orthorhombic NiSi (Pnma) / r²SCAN / electron occupation of the 3d subshell per nickel atom 8.9 / Ni 3d-band center vs. EF (occupied states) -3.09 eV / electron occupation of the 3p subshell per silicon atom 2.9 / Si 3p-band center vs. EF (occupied states) -4.78 eV